DFT-PBEsol run on SnLa2MgO6(11-20) surface (space group R-3), slab thickness = 11.4 Å finished: E_surf = 1.10 J/m²
r2SCAN + SOC run on triclinic Ca2P2O7·2H2O, conduction electrons finished: Seebeck coefficient at 900 K and a carrier concentration of 1e+18 cm⁻³ = -559 μV/K, Seebeck coefficient at 900 K and a carrier concentration of 1e+19 cm⁻³ = -362 μV/K, Seebeck coefficient at 900 K and a carrier concentration of 1e+20 cm⁻³ = -176 μV/K
DFT-r2SCAN run on SrLaO4(1 0 0) surface (space group Cm), outermost layer O, subsurface O, O and Sr, from the bulk band edges finished: surface ionisation energy = 5.49 eV
DFT-r2SCAN run on Sn3Fe2ZnCu6S12 (space group I-4) finished: elastic constant C16 = 0.4 GPa
r2SCAN+rVV10 run on C18H14N2O6 (space group P-1) finished: formation energy = -0.19 eV/atom
MACE-MPA-0 (machine-learned potential) run on Au2HfMgSi2 (space group P-6m2) (remark: without LO-TO splitting) finished: highest phonon wavenumber at q = 0 (without LO–TO splitting) = 288 cm^-1
DFT-r2SCAN run on ZnScSb2 (space group Cm) (remark: metallic, and in good metals electrons carry most of the heat) finished: Pugh's ratio B/G = 2.71, vl = 3.90 km s⁻¹, transverse sound velocity = 1.94 km s⁻¹, Debye-averaged speed of sound = 2.17 km s⁻¹, Debye temperature θD = 229 K, minimum phonon thermal conductivity = 0.54 W/mK
r2SCAN0 run on K3ScB2O6 (space group Pnnm) finished: net magnetic moment μ = 0.00 μ_B/atom
DFT-HSE06 run on Sc6Sb5Te (space group C2/m), (010) surface, 18.5 Å film finished: near-Fermi-level density of states (DOS, window half-width ≈ 0.2 eV) = 0.264 states/eV per atom
DFT-r2SCAN run on Zn8Ag4Ca (space group I4/mmm) finished: shear modulus G = 23.6 GPa, E = 64.6 GPa, Poisson's coefficient ν = 0.37, volumetric mass density = 7.51 g/cm³, bulk modulus (K) = 83.0 GPa, universal elastic anisotropy (AU) = 1.2
r2SCAN+rVV10 run on TiSi2(010) (C49 type) covered by Ni(111) (remark: this method failed its lab check) finished: work of separation (WoS) = 4.07 J/m², interfacial work of adhesion (bounded above by 2γ of the metal) = 4.07 J/m², contact angle = 50 deg
r2SCAN+rVV10 run on C16H17ClO2Sn (space group Cc) finished: bulk modulus = 11 GPa
r2SCAN+U run on CuCrP2O8 (space group P21/m) finished: avg. Bader vol. (Cu) = 9.4 Å3, avg. Bader vol. (Cr) = 7.2 Å3, avg. Bader vol. (P) = 2.8 Å3, avg. Bader vol. (O) = 13.8 Å3
DFT-r2SCAN run on Zn4PtLa2Ge3 (space group P-4m2) finished: average Bader charge of La = 1.54 e, average Bader charge of Pt = -1.24 e, average Bader charge of Zn = 0.13 e, average Bader charge of Ge = -0.78 e
rVV10 run on ScCl (space group R-3m), isolated sheet, 2L finished: cleavage energy = 0.31 J/m²
r2SCAN+rVV10 run on C15H18ClIN2O2Pt (space group P-1) finished: energy above hull (E_hull) = 204 meV/atom, cohesion energy = 4.73 eV/atom, volumetric mass density = 2.47 g/cm³, E_form (SOC) = -0.184 eV/atom
r2SCAN+rVV10 run on Sc4BiSe3 (space group Pmmm) finished: volumetric mass density = 5.95 g/cm³, E_hull (compound itself excluded from the hull) = 70 meV/atom, cohesion energy = 4.98 eV/atom, DOS at EF = 0.59 per eV per atom
r2SCAN + SOC run on RbCu3S2 (space group C2/m) (remark: The undoped crystal's own electrons and holes change the coefficient by 10 μV/K or more up to 10¹⁹ per cm³ at 900 K, and the second set's often at heavier doping and lower temperature too. Those values hang on the gap, and on giving electrons and holes the same relaxation time. r2SCAN usually makes a gap too narrow. HSE06 gives these bands a gap of 1.54 eV) finished: intrinsic S(600 K) along the σ_max axis = 111 μV/K, intrinsic S(900 K) along the σ_max axis = 87 μV/K, Seebeck coefficient α without doping (second most conductive axis, T = 600 K) = -695 μV/K, Seebeck coefficient α without doping (second most conductive axis, T = 900 K) = -502 μV/K, S (undoped, third-best conducting axis, 600 K) = -629 μV/K, S (undoped, third-best conducting axis, 900 K) = -397 μV/K
HSE06 + SOC run on K2MoO4 (space group C2/m), electrons finished: Seebeck coefficient at 600 K and a carrier concentration of 1e+18 cm⁻³ = -729 μV/K, Seebeck coefficient at 600 K and a carrier concentration of 1e+19 cm⁻³ = -531 μV/K, Seebeck coefficient at 600 K and a carrier concentration of 1e+20 cm⁻³ = -333 μV/K, Seebeck coefficient at 600 K and a carrier concentration of 1e+21 cm⁻³ = -145 μV/K
r2SCAN+rVV10 run on P-43m Cu3NbSe4(110) on P-4m2 InGaSb2(100) [zincblende (110)] finished: minimum interfacial distance = 2.47 Å
r2SCAN+U shifted to the HSE06 gap run on Ca3CuNi2P4O16 (space group C2/c) finished: direct absorption edge (α = 1 μm⁻¹) = 4.14 eV, computed offset of the absorption onset above the band gap = 0.12 eV, direct absorption edge (α = 10 μm⁻¹) = 5.07 eV, direct absorption coefficient at 589 nm = 0.00 per μm, maximum theoretical PV efficiency for a 0.5-micrometer-thick absorber (direct absorption only) = 0.0 %
DFT (LDA) run on PbMnSeTe (space group Pmn21) (remark: not the ground state) finished: near-Fermi-level density of states (DOS, window half-width ≈ 0.2 eV) = 0.439 states/eV per atom, spin polarisation near the Fermi level = -37.15 %, highest spin moment of any atom = 3.953 Bohr magnetons
optPBE-vdW run on CuNiMg2 (space group Fm-3m) finished: cell volume per atom = 14.9 Å^3/atom
HSE06 + SOC run on CsNa2Cl3·2H2O (space group C2/c), conduction electrons finished: Seebeck coefficient at 600 K and a carrier concentration of 1e+18 cm⁻³ = -472 μV/K, Seebeck coefficient at 600 K and a carrier concentration of 1e+19 cm⁻³ = -277 μV/K, Seebeck coefficient at 600 K and a carrier concentration of 1e+20 cm⁻³ = -109 μV/K
HSE06 + SOC run on NH4GaF4 (space group I4/mcm), conduction electrons finished: Seebeck coefficient at 600 K and a carrier concentration of 1e+18 cm⁻³ = -499 μV/K, Seebeck coefficient at 600 K and a carrier concentration of 1e+19 cm⁻³ = -303 μV/K, Seebeck coefficient at 600 K and a carrier concentration of 1e+20 cm⁻³ = -127 μV/K
DFT-r2SCAN run on RuFeMn2 (space group F-43m) finished: CIE 1976 lightness = 81, CIELAB a* = -1, b* value = 1, metric chroma C*ab = 2
r2SCAN+rVV10 run on SbTeAt (space group P3m1) finished: energy above hull (E_hull) = 0.0 meV/atom, volumetric mass density = 6.80 g/cm³, E_form (SOC) = -0.160 eV/atom
DFT-r2SCAN run on In3Au2CuLa3 (space group P-62m) finished: ε2 at 3 eV excluding the intraband (Drude) term = 11, ε2 at 5 eV excluding the intraband (Drude) term = 6.9
r2SCAN+U run on Ni3O8 (space group R-3) finished: formation energy = -0.58 eV/atom
r2SCAN+rVV10 run on Ba8SbAs3Br4 (space group R-3m) finished: per-atom electron population of the occupied Ba(5p) states = 6.0, Ba 5p-band center vs. VBM (occupied states) = -13.07 eV, per-atom electron population of the occupied Sb(5s) states = 1.8, Sb 5s-band center vs. VBM (occupied states) = -7.21 eV, per-atom electron population of the occupied Sb(5p) states = 5.0, Sb 5p-band center vs. VBM (occupied states) = -0.39 eV
DFT-HSE06 run on CaF2(1 1 0) surface (space group Fm-3m), outermost layer CaF2, subsurface CaF2, from the bulk band edges finished: surface ionisation energy = 8.67 eV [experiment: CaF2 (Fm-3m): surface ionisation energy = 11.96 eV (printed as work function, counted from valence band top)]
optB88-vdW run on YGeTe (space group P4/nmm) finished: cell volume per atom = 26.1 Å^3/atom